DFT results

Compound & Space group & Functional & Lattice thermal conductivity estimated with the Slack equation at 300 K [W/(m·K)] \\
\hline
ordered Mg0.2Zn0.8Te & I-4, #82 & Slack's formula on r2SCAN's elastic constants & 2.15 \\
Ba2Si3O12Te2 & P213, #198 & Slack's formula on r2SCAN's elastic constants & 2.0 \\